DFT results

TaNb2VSe8 (space group R3m)
functional: r2SCAN+rVV10
E_hull: 19 meV atom⁻¹
E_coh: 4.98 eV atom⁻¹
density of states at the Fermi level: 0.33 per eV per atom
bare Sommerfeld coefficient: 9.2 mJ/(mol K²)
density: 6.62 g cm⁻³
formation energy with SOC: -0.944 eV atom⁻¹